## Fe$_{3}$GaC in R$\bar{3}$m
r2SCAN meta-GGA results
cell volume V (hexagonal axes, 15 atoms): 169.2 Å³

## Sn$_{3}$PbSe$_{4}$ in Pm$\bar{3}$m
DFT-LDA results
cell volume V (Z = 1): 207.2 Å³

## ZrTi$_{2}$C$_{3}$ in Immm
DFT (PBEsol) results
cell volume V (Z = 2): 130.8 Å³

## NaTlS$_{2}$ in P$\bar{6}$m2
PET-OMat-S (machine-learned potential) results
cell volume V (Z = 1): 111.6 Å³
volume per atom: 27.91 Å³

## K$_{3}$Mn$_{5}$Al$_{2}$Ti$_{2}$O$_{18}$ in P1
r2SCAN+rVV10 results
cell volume V (30 atoms): 407.7 Å³

## Mg4Pt2Zn in R-3m
r2SCAN meta-GGA results
cell volume V (hexagonal axes): 369.6 Å³
number of atoms in the cell: 21
volume per atom: 17.60 Å³

## SbAsSeS$_{2}$ in P2$_{1}$
r2SCAN+D4 results
cell volume V: 520.0 Å³
number of atoms in the cell: 20

## ScBN$_{2}$ in P4/mmm
DFT (PBE) results
cell volume V: 37.64 Å³
number of atoms in the cell: 4

## NpSi3 in P4/mmm
PET-OMat-S (machine-learned potential) results
cell volume V (Z = 1): 64.30 Å³

## CaTiF6 in R-3
HSE06 hybrid DFT results
cell volume V (hexagonal axes): 421.9 Å³
number of formula units Z: 3

## W$_{4}$SSe$_{7}$ in Cm
SevenNet-l3i5+D3(BJ) (machine-learned potential) results
cell volume V: 465.1 Å³
number of formula units Z: 2

## Ag$_{3}$In in P$\bar{3}$m1
r2SCAN meta-GGA results
cell volume V (4 atoms): 75.70 Å³